Simulation summary

1. calcium zinc bismuth antimonide Ca2ZnBiSb [Cmc2_1, orthorhombic]: r2SCAN+rVV10 computed Eg 0.3 eV
2. Fe2Mo2O7(SeO3)2·H2O [C2/c, monoclinic]: r2SCAN+U computed Eg 2.6 eV
3. CaMn0.5Mo0.5O3 [Pnma, orthorhombic], configurationally random alloy: HSE06 computed Eg 1.0 eV
4. As1 B8 P6 Sb1 [Amm2, orthorhombic], under uniaxial strain of -2.4% in the [001] direction: GW (G0W0@r2SCAN) computed Eg 1.5 eV
5. O8 Si1 Sn6 [P6_3mc, hexagonal]: HSE06 computed Eg 2.5 eV
6. barium gold arsenide BaAu3As3 [Pm-3n, cubic]: HSE06 computed Eg 0.0 eV
7. B2 CaHg: WC+SOC computed Eg 0.0 eV [experimental value: band gap 0 eV (B2 (CsCl type), a metal, no gap)]
8. Cu2 In1 S4 Sb1 [Cm, monoclinic]: HSE06 computed Eg 1.4 eV